monoclinic As2SSe (Pc, no. 7) by rev-vdW-DF2 -> unit cell volume (8 atoms) 205.4 Å³
rhombohedral rubidium dichloroiodide (R-3m, no. 166) by r2SCAN -> unit cell volume (hexagonal axes, 12 atoms) 405.5 Å³